We ran r2SCAN on CsInBr3 (R-3) and found that its unit cell volume (hexagonal axes) is 1147 Å³ and its number of atoms in the cell is 30.
We ran MACE-MPA-0+D3(BJ) (machine-learned potential) on BaAl2HfO6 (Imm2) and found that its unit cell volume (Z = 2) is 221.4 Å³.
When InGa5BN7 (R3m) is calculated with r2SCAN, the unit cell volume (hexagonal axes, Z = 3) is 469.7 Å³.
We ran r2SCAN on Sc2Ta3Ir5 (P2_1/m) and found that its unit cell volume (20 atoms) is 326.2 Å³.
We ran r2SCAN on Co4Pd5In (P4/mmm) and found that its unit cell volume is 141.8 Å³ and its number of atoms in the cell is 10.
When HgZn4STe4 (R3m) is calculated with r²SCAN+D3(BJ), the unit cell volume (hexagonal axes, 30 atoms) is 824.3 Å³ and the volume per atom is 27.48 Å³.
When ScHfZr2 (Cmmm) is calculated with PET-MAD-S 1.6 (machine-learned potential), the unit cell volume (Z = 2) is 187.6 Å³ and the volume per atom is 23.45 Å³.
When ZnMn2Te4 (Fd-3m) is calculated with PBEsol, the unit cell volume is 1480 Å³, the number of atoms in the cell is 56 and the volume per atom is 26.42 Å³.
When HfZrO4 (Pc) is calculated with PET-OMat-S (machine-learned potential), the unit cell volume (12 atoms) is 142.2 Å³.
We ran r2SCAN on Ag2CuF4 (C2/m) and found that its unit cell volume (14 atoms) is 180.0 Å³.
We ran r²SCAN+rVV10 on Cs2InGaS4 (Fddd) and found that its unit cell volume (64 atoms) is 2038 Å³ and its volume per atom is 31.85 Å³.
When Au5Si (P-62m) is calculated with r2SCAN, the unit cell volume (6 atoms) is 102.9 Å³.